Computed values

crystal  space group  theory  result
Gd2MgCu2  P4/mbm  r2SCAN meta-GGA  conventional cell volume (10 atoms) 220.4 Å³
CsRbMg2P2  P4mm  vdW-DF3-opt1  volume of the conventional unit cell 161.9 Å³; number of atoms in the cell 6; volume per atom 26.98 Å³